DFT results

Task: estimate the GGA-PBEsol result for monoclinic BiSbS3 [C2] (remark: doubtful: it relaxed to a cell whose proportions differ from the given one's by over 8%).
Answer: conventional cell volume 486.6 Å³ and number of atoms in the cell 20

Task: estimate the r²SCAN result for orthorhombic Sc2Zn3Ga3 [Pmmm].
Answer: conventional cell volume (8 atoms) 131.7 Å³